[HSE06 on a learned potential's paths] diindium trisulfide (R-3c), S_i diffusion, path: the easiest: migration barrier = 0.34 eV
[r2SCAN+U] NaCo2As3O10 (P-1): distance to the next valence band of its spin = 0.05 eV
[r2SCAN+U] KCeMgBr6 (P-31c): computed least direct gap = 2.14 eV
[r2SCAN] Ag2SiS3 (Cc) (remark: signs depend on the cell's orientation): piezoelectric stress coefficient (e31) = -0.25 C/m², piezoelectric stress coefficient (e32) = 0.05 C/m², piezoelectric stress coefficient (e33) = 0.25 C/m², piezoelectric stress coefficient (e35) = -0.01 C/m²
[r2SCAN+U] rhombohedral BiFeO3 (R3c): mean linear thermal expansion (100 K) = 5.8 ppm/K, mean linear thermal expansion (200 K) = 8.0 ppm/K, mean linear thermal expansion (300 K) = 9.0 ppm/K, mean linear thermal expansion (400 K) = 9.5 ppm/K, mean linear thermal expansion (500 K) = 9.8 ppm/K, mean linear thermal expansion (700 K) = 10.0 ppm/K [lab value: BiFeO3 (R3c): linear thermal expansion coefficient = 19 10⁻⁶/K (out-of-plane, polycrystalline film under in-plane compressive stress from Si substrate, XRD lattice spacing)]
[r2SCAN] SrP3 (C2/m), at 600 K: lattice thermal conductivity within one 100 nm grain (a) = 0.99 W/(m K), lattice thermal conductivity within one 100 nm grain (b) = 1.2 W/(m K), lattice thermal conductivity within one 100 nm grain (c) = 1.2 W/(m K)
[r2SCAN] Mg2HfTaN4 (P2/m): quadrupole coupling size (Ta) = 402 MHz, highest NQR line (Ta) = 81.8 MHz
[HSE06 with spin–orbit coupling] Cs3CdBr5 (I4/mcm), holes (remark: The holes are so heavy that they may hop rather than move in bands, which the calculation assumes): Seebeck coefficient at 600 K (doping 1e+18 per cm³) = 764 μV/K, Seebeck coefficient at 600 K (doping 1e+19 per cm³) = 566 μV/K, Seebeck coefficient at 600 K (doping 1e+20 per cm³) = 367 μV/K, Seebeck coefficient at 600 K (doping 1e+21 per cm³) = 162 μV/K